[DFT-r2SCAN] HoMo6S8 [R-3]: Vzz(Mo) = 3.73 ×10²¹ V/m², η of the EFG at Mo = 0.74, magnitude of the Mo quadrupole coupling constant = 1.99 MHz, Mo NQR frequency ν_NQR (highest line) = 0.548 MHz
[DFT-r2SCAN] Ag6Au5Bi [Cmmm]: Vzz(Bi) = -19.5 ×10²¹ V/m², η of the EFG at Bi = 0.34, magnitude of the Bi quadrupole coupling constant = 199 MHz, Bi NQR frequency ν_NQR (highest line) = 32.8 MHz